Computed values

Task: estimate the N12 result for LuRbO2 [R-3m].
Answer: cell volume V (hexagonal axes) 220.5 Å³, number of atoms in the cell 12 and volume per atom 18.37 Å³

Q: What does DFT-PBEsol give for Ir2Si3Ge [Pm]?
A: The unit cell volume is 94.47 Å³ and the number of atoms in the cell is 6.